Computed values

Calculations on p-type carriers in hexagonal LuGaO3 (P6_3cm, no. 185) with r²SCAN + spin-orbit coupling (remark: The holes are so heavy that they may hop rather than move in bands, which the calculation assumes) yield a Seebeck coefficient at 600 K and a carrier concentration of 1e+18 cm⁻³ of 808 μV/K, a Seebeck coefficient at 600 K and a carrier concentration of 1e+19 cm⁻³ of 610 μV/K, a Seebeck coefficient at 600 K and a carrier concentration of 1e+20 cm⁻³ of 412 μV/K and a Seebeck coefficient at 600 K and a carrier concentration of 1e+21 cm⁻³ of 217 μV/K.
With HSE06 + spin-orbit coupling, we obtain for holes in LiAsF6·3H2O (P63mc) a Seebeck coefficient at 600 K and a carrier concentration of 1e+18 cm⁻³ of 753 μV/K, a Seebeck coefficient at 600 K and a carrier concentration of 1e+19 cm⁻³ of 554 μV/K, a Seebeck coefficient at 600 K and a carrier concentration of 1e+20 cm⁻³ of 356 μV/K and a Seebeck coefficient at 600 K and a carrier concentration of 1e+21 cm⁻³ of 157 μV/K.